Computed values

At the PET-OMat-S (machine-learned potential) level, orthorhombic ordered Zr0.5Hf0.5O2 (Cmmm) shows a conventional cell volume of 154.7 Å³ and a number of atoms in the cell of 12. According to r²SCAN, tetragonal RbNa2BN2 (I4/mmm) has a conventional cell volume of 188.3 Å³ and a number of atoms in the cell of 12. At the PBEsol level, orthorhombic CsB3C5 (Amm2) shows a conventional cell volume (18 atoms) of 283.2 Å³. According to SevenNet-l3i5 (machine-learned potential), Zn4Se3O (Amm2) has a conventional cell volume of 340.8 Å³, a number of formula units Z of 2 and a volume per atom of 21.30 Å³. At the r²SCAN+rVV10 level, VAs2 (Immm) shows a conventional cell volume of 193.6 Å³ and a number of atoms in the cell of 12. At the LDA level, hexagonal Ta2CB (P-6m2) shows a conventional cell volume of 52.70 Å³, a number of formula units Z of 1 and a volume per atom of 13.17 Å³. At the r²SCAN+rVV10 level, tetragonal BaTa2O5F2 (I4/mmm) shows a conventional cell volume of 258.0 Å³, a number of formula units Z of 2 and a volume per atom of 12.90 Å³. According to vdW-DF-C09, tetragonal Ru2Pt (I4/mmm) has a conventional cell volume (Z = 2) of 84.32 Å³ and a volume per atom of 14.05 Å³. According to r²SCAN+rVV10, orthorhombic RuWO5 (Pnna) has a conventional cell volume of 307.4 Å³ and a number of atoms in the cell of 28. According to PBE, Ni13Hg6Tl3 (P-3m1) has a conventional cell volume of 339.0 Å³, a number of formula units Z of 1 and a volume per atom of 15.41 Å³. At the PBEsol level, cubic CuFe2Si (Fm-3m) shows a conventional cell volume of 170.7 Å³, a number of formula units Z of 4 and a volume per atom of 10.67 Å³. According to r²SCAN, rhombohedral Mg3Rh4Sb (R-3m) has a conventional cell volume (hexagonal axes, 24 atoms) of 363.1 Å³. At the r²SCAN level, monoclinic ZrTi2N (C2/m) shows a conventional cell volume of 121.1 Å³ and a number of atoms in the cell of 8. According to HSE06, tetragonal Sr2SnO4 (P4_2/ncm) has a conventional cell volume of 415.2 Å³ and a number of formula units Z of 4. At the r²SCAN level, Mg2O (P4/nmm) shows a conventional cell volume of 1051 Å³ and a number of formula units Z of 26. At the r²SCAN level, rhombohedral CaHf4S8 (R-3m) shows a conventional cell volume (hexagonal axes) of 901.3 Å³ and a number of formula units Z of 3. According to r²SCAN, LiF has a conventional cell volume (Z = 4) of 62.99 Å³ and a volume per atom of 7.873 Å³. At the r²SCAN+rVV10 level, Cd4AsSe2Cl (Pm) shows a conventional cell volume (8 atoms) of 229.0 Å³ and a volume per atom of 28.63 Å³. At the PBEsol level, hexagonal ZrTaC2 (P-6m2) shows a conventional cell volume (Z = 1) of 46.87 Å³ and a volume per atom of 11.72 Å³. According to HSE06, rhombohedral ordered Cs1.5K0.5O (R-3m) has a conventional cell volume (hexagonal axes, 36 atoms) of 1208 Å³. At the r²SCAN level, marcasite-type RuTe2 (Pnnm) shows a conventional cell volume of 138.8 Å³, a number of atoms in the cell of 6 and a volume per atom of 23.13 Å³. According to r²SCAN, cubic MnAgSn (F-43m) has a conventional cell volume of 257.9 Å³, a number of atoms in the cell of 12 and a volume per atom of 21.49 Å³. At the r²SCAN level, monoclinic In6GaAs3Sb4 (Cm) shows a conventional cell volume of 875.3 Å³ and a number of atoms in the cell of 28. At the PET-OMat-S (machine-learned potential) level, orthorhombic RuRhCo (Pmm2) shows a conventional cell volume (6 atoms) of 77.88 Å³. At the r²SCAN+rVV10 level, hexagonal RbPaSe3 (P6_3/mmc) shows a conventional cell volume (10 atoms) of 341.9 Å³. At the PBE level, monoclinic ordered Zr0.25Hf0.75Si (Pm) shows a conventional cell volume of 138.9 Å³, a number of atoms in the cell of 8 and a volume per atom of 17.36 Å³. According to r²SCAN, monoclinic Ca2Au2Zn3 (C2/m) has a conventional cell volume (Z = 2) of 282.5 Å³ and a volume per atom of 20.18 Å³. According to r²SCAN, HfO2 (I4/mmm) has a conventional cell volume of 519.4 Å³, a number of atoms in the cell of 24 and a volume per atom of 21.64 Å³. According to optB86b-vdW, tetragonal TiZrCN (P4mm) has a conventional cell volume of 90.06 Å³ and a number of atoms in the cell of 8. According to MS1, YFeB (P4/nmm) (remark: doubtful) has a conventional cell volume of 95.14 Å³ and a number of formula units Z of 2. According to SG4, monoclinic WAlSe4 (C2/m) has a conventional cell volume (24 atoms) of 490.4 Å³. At the PW91 level, In2NSb (P3m1) shows a conventional cell volume (Z = 1) of 101.9 Å³.